Simulation summary

With r²SCAN, we obtain for monoclinic Y6As5Te (#12) a density ρ of 5.64 g/cm³, a decomposition energy (negative if stable) of 1 meV atom⁻¹, a cohesive energy E_c of 5.25 eV/atom and a density of states at the Fermi level of 0.17 per eV per atom.
With r²SCAN+rVV10, we obtain for amorphous 29.8Y2O3-47.3HfO2-22.9Al2O3 (mol%) (remark: a learned potential made the glass) a vibrational specific heat (harmonic, T = 100 K) of 0.156 J/g·K, a vibrational specific heat (harmonic, T = 150 K) of 0.240 J/g·K, a vibrational specific heat (harmonic, T = 200 K) of 0.307 J/g·K, a vibrational specific heat (harmonic, T = 250 K) of 0.358 J/g·K, a vibrational specific heat (harmonic, T = 300 K) of 0.395 J/g·K and a vibrational specific heat (harmonic, T = 400 K) of 0.443 J/g·K.
With r²SCAN, we obtain for Ca2BiNbO6 (Cmc21) (remark: signs depend on the cell's orientation) a r23 Pockels coefficient of 2.14 pm/V, a r13 Pockels coefficient of 1.67 pm/V, a r33 Pockels coefficient of -1.47 pm/V, a r42 Pockels coefficient of 0.94 pm/V and a r51 Pockels coefficient of 0.29 pm/V.
Calculations on hexagonal Ni2SrH6 (#191) with r²SCAN yield a net spin moment of 0.0 μB/atom.
With r²SCAN, we obtain for Sc3Au2Hg3 (P-62m) an imaginary part of the dielectric constant due to interband transitions at 3 eV of 14 and an imaginary part of the dielectric constant due to interband transitions at 5 eV of 5.3.
Calculations on TaPt2 on Si(001) with r²SCAN with HSE06 band edges (remark: this method failed its lab check) yield an n-type SBH of 0.62 eV and a p-type SBH of 0.50 eV.
Calculations on n-type conduction in monoclinic NaCaSiO4H (#4) with r²SCAN+SOC yield a S at carrier concentration 1e+18 cm⁻³ and T = 600 K of -487 μV/K, a S at carrier concentration 1e+19 cm⁻³ and T = 600 K of -292 μV/K and a S at carrier concentration 1e+20 cm⁻³ and T = 600 K of -120 μV/K.
With r²SCAN, we obtain for the GaSb(110)/Mo2S3 interface an interfacial energy per unit area (γ_int) of 0.21 J m⁻².
With optPBE-vdW, we obtain for cubic BeO (beryllium oxide) (#225) a K_0 of 239 GPa. Experiment gives BeO (bromellite, wurtzite, P63mc) a bulk modulus of 212 GPa (assuming K' = 4).
With SevenNet-0 (machine-learned potential), we obtain for BaCoIn3 (Pm-3m) a lowest zone-center optical phonon frequency (negative if imaginary) of -43.07 cm⁻¹.
With r²SCAN+rVV10, we obtain for YCuMnTe3 (Cmcm) a net spin moment of 0.0 μB/atom.
With r²SCAN, we obtain for rhombohedral MnY3Li3S8 (#166) an energy above hull (E_hull) of 48 meV atom⁻¹, a cohesive energy E_c of 4.74 eV/atom and a density ρ of 3.21 g/cm³.